Simulation summary

At the GGA-PBEsol level, Mg3ZnSe2Te2 in Pmm2 shows a unit-cell volume of 227.3 Å³ and a number of atoms in the cell of 8.

According to r²SCAN+rVV10, tetragonal K2PdF4 in I4/mmm, no. 139 has a cell volume (Z = 2) of 245.7 Å³ and a volume per atom of 17.55 Å³.

According to LDA, tetragonal CdSn3Se4 in P4/mmm, no. 123 has a unit-cell volume (8 atoms) of 197.9 Å³ and a volume per atom of 24.74 Å³.

At the r²SCAN level, monoclinic ScY2AlO6 in C2/m, no. 12 shows a conventional cell volume of 225.5 Å³, a number of formula units Z of 2 and a volume per atom of 11.28 Å³.